Calculated properties

Within PET-MAD-S 1.6 (machine-learned potential), TaNbAsP (Imm2, #44) is found to have a volume of the conventional unit cell (8 atoms) of 133.2 Å³.
GaAl4P2As3 (I-4m2, #119) was studied in GGA-PBEsol, where its unit cell volume equals 436.9 Å³, its number of formula units Z equals 2 and its volume per atom equals 21.84 Å³.
Within LDA+U, AmO2 (Fm-3m) is found to have a volume of the conventional unit cell (Z = 4) of 152.8 Å³.
SnGe4Se5 (C2/m, #12) was studied in MACE-MPA-0 (machine-learned potential), where its unit cell volume equals 472.1 Å³ and its number of formula units Z equals 2.
Within GGA-PBE, Ti2Mo3Ni (Cm) is found to have a unit cell volume (12 atoms) of 183.7 Å³ and a volume per atom of 15.31 Å³.
Within r²SCAN, SrAu2ZnSn (I-4m2, #119) is found to have a volume of the unit cell of 232.5 Å³ and a number of atoms in the cell of 10.
Y3AlN (Pm-3m, #221) was studied in HISS, where its conventional cell volume equals 107.7 Å³ and its number of atoms in the cell equals 5.
Within HSE, Y2Se2Te (Immm, #71) is found to have a unit cell volume (Z = 2) of 321.4 Å³ and a volume per atom of 32.14 Å³.
Within SevenNet-l3i5 (machine-learned potential), KNaSbNbO6 (Pmmm, #47) is found to have a cell volume of 128.9 Å³ and a number of formula units Z of 1.
Within PET-OMAD-S (machine-learned potential), ordered Cd0.5Hg0.5Te (I-42d, #122) is found to have a unit cell volume of 551.1 Å³ and a number of atoms in the cell of 16.
Pt2Pd2Co5 (C2/m, #12) was studied in GGA-PBEsol, where its volume of the unit cell (Z = 2) equals 225.3 Å³ and its volume per atom equals 12.52 Å³.
Within r²SCAN, Hf3ZnC2Bi (P2/m, #10) is found to have a unit cell volume of 238.6 Å³, a number of atoms in the cell of 14 and a volume per atom of 17.04 Å³.